DFT results

Compound, Symmetry, Case, Functional, Remark, Result
YCuS2, P2/m, -, r²SCAN, -, ε_s 14.0
tetragonal Zr3Ni4Bi2Sb2, I-42m, positive charge carriers (holes), r²SCAN+SOC, "The undoped crystal's own electrons and holes change the coefficient by 10 μV/K or more up to 10¹⁸ per cm³ at 600 K and up to 10¹⁹ at 900 K, and the second set's often at heavier doping and lower temperature too. Those values, of which some even have their sign reversed, hang on the gap, and on giving electrons and holes the same relaxation time. HSE06 gives these bands a gap of 0.59 eV", largest ratio of power factor to scattering time at 300 K 8.6 ×10¹⁰ W/(m K² s); largest ratio of power factor to scattering time at 600 K 16 ×10¹⁰ W/(m K² s); largest ratio of power factor to scattering time at 900 K 25 ×10¹⁰ W/(m K² s)
tetragonal LaCuOS, P4/nmm, -, r²SCAN, -, average ħω_LO 41 meV
Rb2TlRhF6, Fm-3m, -, HSE, -, calculated E_gap 4.38 eV
orthorhombic Y3Pt(010) surface, Pnma, "outermost layer Y, subsurface YPt", r²SCAN, -, scalar surface stress ½ Tr f (positive if tensile) 0.3 N/m
triclinic C6H17AsN2O5, P-1, -, r²SCAN+rVV10, -, average Bader charge of C 0.29 e; average Bader charge of H 0.23 e; average Bader charge of As 2.81 e; average Bader charge of O -1.25 e; average Bader charge of N -1.08 e
Heusler LuCu2In, Fm-3m, -, r²SCAN, "metallic, and in good metals electrons carry most of the heat", "κ_e (Wiedemann–Franz, 300 K) 52 W/(m·K); K/μ 2.16; longitudinal elastic wave velocity (v_l) 4.05 km s⁻¹; transverse speed of sound 2.17 km s⁻¹; Debye-averaged speed of sound 2.42 km s⁻¹; Debye temperature T_D 280 K; amorphous limit of the lattice thermal conductivity 0.70 W/(m·K)"
orthorhombic V3W3Mo2, Immm, -, r²SCAN, -, shear modulus 94.9 GPa; Young's modulus 254 GPa; Poisson ratio 0.34; ρ_calc 12.6 g cm⁻³; bulk modulus 263 GPa; universal anisotropy index (5G_V/G_R + K_V/K_R − 6) 0.44
RbZr2(PO4)3, R-3c, Al on Zr's site, r²SCAN with HSE06 band edges, further charges may be stable, (0/-) defect level above the top of the valence band 1.74 eV; (0/-) defect level below the bottom of the conduction band 4.59 eV
tetragonal Sr4Mg, I4/m, -, r²SCAN, -, cohesive energy 1.77 eV atom⁻¹; ρ_calc 2.54 g cm⁻³
monoclinic YVW2O8, P2/c, -, r²SCAN+U, -, ρ_calc 7.40 g cm⁻³; energy above the convex hull of competing phases 64 meV atom⁻¹
monoclinic TlMg3In5Te12, C2, interstitial Ag atom, r²SCAN+rVV10, may include the filling of a band, binding energy E_b of one inserted Ag atom -0.55 eV
Ga2SiS, I-42d, Si on S's site, r²SCAN with HSE06 band edges, -, 300 K emission peak width (FWHM) for capture of a CBM electron by the -1 charge state 0.26 eV
ζ-Fe2N-type ditungsten carbide (111)–cobalt(0001) interface, -, -, r²SCAN+rVV10, -, equilibrium interfacial distance d_0 1.15 angstrom
cubic Na6O(AsO4)Cl, F-43m, -, r²SCAN, -, average Bader charge of Na 0.87 e; average Bader charge of As 2.78 e; average Bader charge of O -1.41 e; average Bader charge of Cl -0.92 e
trigonal Y2ScNi2Bi5, P3m1, -, r²SCAN+rVV10, -, formation energy from the elements -0.64 eV atom⁻¹